Simulation summary

monoclinic CsNi2As2 (C2/m) was studied in r2SCAN+rVV10, where its volume of the conventional unit cell equals 226.2 Å³, its number of atoms in the cell equals 10 and its volume per atom equals 22.62 Å³.
orthorhombic CuZnGa2 (Cmcm) was studied in r2SCAN meta-GGA, where its cell volume (16 atoms) equals 244.8 Å³ and its volume per atom equals 15.30 Å³.
orthorhombic BaCaSnBi (Pmmm) was studied in HSE06 hybrid DFT, where its unit cell volume (4 atoms) equals 135.4 Å³.
Within r2SCAN meta-GGA, orthorhombic CsYBeTe3 (Cmcm) is found to have a unit cell volume (Z = 4) of 859.0 Å³ and a volume per atom of 35.79 Å³.
Within r2SCAN meta-GGA, tetragonal Y3HfPt4PbBi3 (P-42m) is found to have a conventional cell volume of 293.3 Å³ and a number of atoms in the cell of 12.
AuTlTe2 (I-42d) was studied in r2SCAN meta-GGA, where its unit-cell volume equals 554.1 Å³ and its number of atoms in the cell equals 16.
Within MACE-MPA-0 (machine-learned potential), orthorhombic YbZrSi2 (Amm2) is found to have a conventional cell volume of 156.8 Å³ and a number of atoms in the cell of 8.
Sn3S4Se2 (Cm) was studied in r2SCAN+rVV10+SOC, where its unit cell volume equals 435.3 Å³ and its number of atoms in the cell equals 18.
Within r2SCAN meta-GGA, monoclinic Y4Co4Ga (C2/m) is found to have a cell volume V (Z = 2) of 353.5 Å³.
orthorhombic PtNiCuAl (Pmmm) was studied in PET-OMat-S (machine-learned potential), where its cell volume equals 51.57 Å³ and its number of formula units Z equals 1.
Mo3Ag (Immm) was studied in MACE-MPA-0 (machine-learned potential), where its unit cell volume equals 130.0 Å³ and its number of formula units Z equals 2.
orthorhombic FePtPdNi (Pmmm) was studied in SevenNet-l3i5 (machine-learned potential), where its volume of the conventional unit cell equals 54.93 Å³ and its number of formula units Z equals 1.